First-principles data

With DFT (r2SCAN), we obtain for Ti4Pd (I4/mmm, No. 139) a net magnetization of 0.00 μ_B/atom.